Q: What does r2SCAN+rVV10 give for NbSe2 (space group P-6m2)?
A: The layer net moment is 1 μB per formula unit, the layer thickness between outermost nuclei is 3.35 Å, the layer strain when freed is 0.0 %, the layer spacing in the crystal is 6.43 Å and the shortest contact between layers is 3.67 Å.

Task: estimate the r2SCAN+rVV10 result for Ba8Pt3Cu (space group R-3m).
Answer: layer net moment 1.06 μB per formula unit, layer thickness between outermost nuclei 3.31 Å, layer strain when freed 0.3 %, layer spacing in the crystal 7.46 Å and shortest contact between layers 4.82 Å